Calculated properties

| compound | symmetry | system | theory | remark | result |
|---|---|---|---|---|---|
| NiZn8 | I4/mmm | - | DFT (PBEsol) | without LO-TO splitting | highest optical phonon frequency at Γ 194 cm-1 |
| Zn8(NH2)8ClF7 | P1 | - | r2SCAN meta-GGA | - | V/N 12.3 Å³/atom |
| Ga5AlCo4Rh2 | I4/mmm | - | DFT (PBEsol) | - | lowest q = 0 optical phonon frequency ν_opt (minus sign if imaginary) 109.1 cm-1 |
| Pd6AlBi | P4/mmm | - | r2SCAN meta-GGA | - | free-carrier plasma energy without interband screening 2.58 eV; smallest principal Drude plasma energy ħω_p 2.53 eV; solar-weighted absorptance of an optically thick sample 37 %; visible transmittance T_vis at a film thickness of 10 nm 13 %; energy width ΔE of the hyperbolic window 0.00 eV; ⟨ε_2^inter⟩ (800–2500 nm) 44 |
| SrRbCl3 | P4/mbm | - | vdW-DF-cx | doubtful | harmonic average of the effective mass of holes over crystal directions 1.820 m₀ |
| ordered Sn0.5Ge0.5O2 | Pmmm | +1.5% uniaxial strain parallel to [100] | HSE06 hybrid DFT | - | lowest q = 0 optical phonon frequency ν_opt (minus sign if imaginary) 95.06 cm-1 |
| TiNa2O3 | C2/c | - | r2SCAN + spin-orbit coupling | - | spin-splitting energy ΔE (VB) 0.00 meV; valence-band spin-splitting constant 0.00 eV Å; spin-orbit-induced spin splitting in the conduction band 0.00 meV; conduction band spin splitting parameter α_c 0.00 eV Å |
| Y12Co5Sn | Immm | - | r2SCAN meta-GGA | - | magnetization M 0.00 Bohr magnetons per atom |